crystal & space group & functional & computed SOC-corrected minimum direct gap [eV] \\
\hline
cubic AlAuTi & F$\bar{4}$3m & DFT-r2SCAN & 0.82 \\